Computed values

Task: estimate the r²SCAN+rVV10 result for rhombohedral Al3RbTeO8 (space group R-3m, No. 166).
Answer: total magnetic moment 0.00 μB per formula unit

Task: estimate the r²SCAN result for orthorhombic barium metasilicate.
Answer: total magnetic moment 0.00 μB per formula unit

Task: estimate the r²SCAN result for trigonal ZnPt50RuNi26 (space group P3, No. 143) (remark: the magnetic order is undecided).
Answer: total magnetic moment 1.38 μB per formula unit

Task: estimate the PBE result for cubic Sn6Co6OsY4 (space group Im-3m, No. 229).
Answer: total magnetic moment 0.00 μB per formula unit

Q: What does r²SCAN give for CaFe2O4-type Co2CaO4?
A: The total magnetic moment is 0.00 μB per formula unit.

Q: What does PBEsol give for Pd2PtH2 (space group C2221)?
A: The total magnetic moment is 0.00 μB per formula unit.

Task: estimate the r²SCAN result for hexagonal YLiGe (space group P-62m, No. 189).
Answer: total magnetic moment 0.00 μB per formula unit

Task: estimate the HSE06 result for rhombohedral FeF3 (space group R-3c) (remark: not the ground state).
Answer: total magnetic moment 5.0 μB per formula unit